According to r2SCAN+rVV10, rhombohedral TlSbTeSe (space group #160) has an average electron effective mass of 0.12 m₀.

At the r2SCAN+rVV10 with HSE06 band edges level, antisite Ba on the Ag sublattice (Ba_Ag) in hexagonal BaAgAs (space group #194) shows a transition level ε(1+/0) measured from the VBM of 0.69 eV and a transition level ε(1+/0) measured down from the CBM of 0.00 eV.

At the mTASK level, ZrSnSi4CGe5 (space group R3) shows an average DOS within approximately ±0.4 eV of the Fermi level of 0.380 states/eV per atom.

According to HSEsol, hexagonal BaAgBi (11-20) (space group #194) (4.9 Å film) has a calculated band-gap energy of 1.26 eV.

When CaNb2O6 (Pbcn) is measured, the static permittivity is 22.8 (298 K, component 11, at 5-500 kHz). According to PBE+D3, fersmite (calcium metaniobate) has a static dielectric constant ε0 of 20.4.

According to r2SCAN+rVV10, monoclinic K3Sc2USe6 (space group #12) has an E(VB) − E(VB−1) in the spin channel of the valence-band maximum of 0.00 eV.

At the r2SCAN level, CrPt9Sb2 (space group P4/mmm) shows a modulus of elasticity in shear of 53.3 GPa, a Young's modulus (Y) of 147 GPa, a ν of 0.38, a D_calc of 17.7 g/cm³, a modulus of hydrostatic compression of 209 GPa and a universal anisotropic index of 0.35.

At the r2SCAN level, hexagonal YRh6Ge3Si (space group #187) shows an elastic stiffness C11 of 318 GPa, an elastic stiffness C12 of 136 GPa, an elastic stiffness C13 of 160 GPa, an elastic stiffness C33 of 287 GPa and an elastic stiffness C44 of 104 GPa.